{"compound": "AuCu3I4", "space_group": "P-43m", "method": "DFT (PBEsol)", "Δn (n_e − n_o)": 0.000}